{"formula": "alpha-ZrSi", "case": "Zr 3d5/2 level", "xc": "DFT-HSE06", "binding energy below the Fermi energy [eV]": 178.12}
{"formula": "strontium niobium vanadium oxide (Sr4Nb3VO12)", "sg": "Im-3m", "case": "O 1s level, reference: IrO2, in space group 136", "xc": "DFT-r2SCAN", "binding energy below the Fermi energy [eV]": 530.72, "binding energy shift ΔEB [eV]": 0.72, "initial-state term of the binding energy shift ΔEB [eV]": 0.07, "BE shift due to core-hole screening [eV]": 0.65}
{"formula": "nickel platinum silicide (NiPt3Si4)", "sg": "P2_1/m", "case": "Ni 2p level, reference: NiAl, in space group 221", "xc": "DFT-r2SCAN", "binding energy below the Fermi energy [eV]": 853.29, "binding energy shift ΔEB [eV]": 0.49, "initial-state term of the binding energy shift ΔEB [eV]": 0.60, "BE shift due to core-hole screening [eV]": -0.11}
{"formula": "titanium vanadium nitride (TiV3N4)", "sg": "Pm-3m", "case": "V 2p level, reference: vanadium, in space group 229", "xc": "DFT-r2SCAN", "binding energy below the Fermi energy [eV]": 512.60, "binding energy shift ΔEB [eV]": 0.50, "initial-state term of the binding energy shift ΔEB [eV]": 0.95, "BE shift due to core-hole screening [eV]": -0.45}
{"formula": "Ru2Al3", "sg": "I4/mmm", "case": "Al 2p core level, reference: aluminium, in space group 225", "xc": "DFT-r2SCAN", "binding energy below the Fermi energy [eV]": 71.97, "binding energy shift ΔEB [eV]": -0.73, "initial-state term of the binding energy shift ΔEB [eV]": -1.17, "BE shift due to core-hole screening [eV]": 0.43}